When Pb4 S3 Se2 Sn1 [Imm2] is calculated with rev-vdW-DF2, the unit cell volume (20 atoms) is 569.1 Å³. When Ag1 Al4 Co1 Pt2 [Cmmm] is calculated with GGA-PBEsol, the unit cell volume (Z = 2) is 222.9 Å³ and the volume per atom is 13.93 Å³. We ran GGA-PBEsol on rock-salt ScN [Fm-3m] and found that its unit cell volume (8 atoms) is 89.08 Å³ and its volume per atom is 11.14 Å³. When GeSi7 [Cm] is calculated with LC-ωPBE, the unit-cell volume is 316.7 Å³, the number of formula units Z is 2 and the volume per atom is 19.79 Å³. When HfPtSe4 [C2/m] is calculated with LDA, the volume of the unit cell is 259.6 Å³, the number of formula units Z is 2 and the volume per atom is 21.63 Å³. When ordered Mg0.5Zn0.5O [Cm] is calculated with GGA-PBEsol, the unit cell volume (24 atoms) is 284.6 Å³. We ran LDA on 2H-SnS2 and found that its conventional cell volume is 64.74 Å³ and its number of formula units Z is 1. We ran TM on Mo1 N4 Ta2 W1 [Pmm2] and found that its unit-cell volume is 83.78 Å³ and its number of formula units Z is 1. We ran r²SCAN on Nb1 O4 Sc1 [P-4m2] and found that its volume of the conventional unit cell (6 atoms) is 63.37 Å³. When Cu1 F3 [C2/m] is calculated with r2SCAN+rVV10, the unit cell volume is 188.6 Å³ and the number of formula units Z is 4. When Au1 Ni1 Sr1 Zn2 [Cmcm] is calculated with vdW-DF3-opt1, the unit cell volume is 379.3 Å³ and the number of atoms in the cell is 20. We ran PET-OMat-S (machine-learned potential) on Al1 C4 Cs2 Ga1 O12 [P-1] and found that its unit cell volume (20 atoms) is 277.3 Å³.